First-principles data

When Cu2ZnZrSe4 (copper zinc zirconium selenide) (I-42m) is calculated with PBEsol, the unit cell volume is 359.6 Å³, the number of atoms in the cell is 16 and the volume per atom is 22.47 Å³.

We ran HSE06 on Ge2Bi2Te5 (Cm) and found that its unit cell volume (18 atoms) is 593.9 Å³.